r2SCAN+rVV10 run on AsSe2 in No. 14 finished: exfoliation energy = 21.8 meV Å⁻²
r2SCAN+SOC run on KH4F5 in I41/a, holes (remark: The holes are so heavy that they may hop rather than move in bands, which the calculation assumes) finished: Seebeck coefficient (1e+18 cm⁻³ doping, 300 K) = 865 μV/K, Seebeck coefficient (1e+19 cm⁻³ doping, 300 K) = 667 μV/K, Seebeck coefficient (1e+20 cm⁻³ doping, 300 K) = 468 μV/K, Seebeck coefficient (1e+21 cm⁻³ doping, 300 K) = 270 μV/K